Computed values

[DD-RSH-CAM with spin-orbit coupling] Cu5AlS4 (#82): computed band gap = 3.20 eV
[DFT-r2SCAN] Pd3In (#221), +0.75% biaxial strain in the (111) plane: density of electronic states g(E) within roughly 0.2 eV on either side of the Fermi level = 0.737 states/eV per atom, average v_F = 3.816 10⁵ m/s, E_strain = 1.425 meV/atom, mean biaxial stress (tension positive) = 1.863 GPa